Computed values

- Tl3CrSb3S8 in R-3m: r2SCAN+rVV10 magnetic moment on the chromium atom 2.64 μ_B
- LaP3O9 in C2221: r2SCAN+rVV10 ρ 3.48 g cm⁻³, formation energy ΔE_cp relative to the most competing phases -2 meV/atom, cohesive energy (E_coh) 5.88 eV/atom; vs expt.: LaP3O9 (amorphous): density = 3.26 g/cm³ (melt-quenched glass)